Computed values

At the DFT (PBEsol) level, orthorhombic Zr4N3 (#65) shows a unit cell volume (14 atoms) of 189.6 Å³ and a volume per atom of 13.54 Å³. According to SCAN, cubic Nb4CN3 (#221) has a unit cell volume (Z = 1) of 88.60 Å³. At the DFT (r2SCAN) level, Ti2RhPd5 (Pbam) shows a unit cell volume (16 atoms) of 233.9 Å³. At the DFT (r2SCAN) level, tetragonal TiTa2O6 (#136) shows a unit cell volume of 208.6 Å³ and a number of formula units Z of 2. At the PBE+D3(BJ) level, orthorhombic Bi2O2BrCl (#74) shows a unit cell volume of 476.9 Å³ and a number of formula units Z of 4. At the r2SCAN+rVV10 level, tetragonal AgAl2SbTe2 (#119) shows a unit cell volume of 359.3 Å³, a number of atoms in the cell of 12 and a volume per atom of 29.94 Å³. At the r2SCAN+U level, monoclinic ferric fluoride (FeF3) (#5) shows a unit cell volume of 564.8 Å³ and a number of atoms in the cell of 40. According to hybrid DFT (HSE06), monoclinic Na2Al2As3 (#14) has a unit cell volume (56 atoms) of 1277 Å³.